Simulation summary

SnSe, doped with 10^20.25 cm⁻³ Ag, grown at 495 °C with anion share 0.5
functional: VASP (PBEsol with hybrid band edges)
remark: in holes, at the solubility limit
log10 of the doping limit per cubic centimeter: 18.19

ZrCuAu [I4mm]
functional: r2SCAN meta-GGA
remark: the magnetic order is undecided
total magnetic moment per atom: 0.12 Bohr magnetons per atom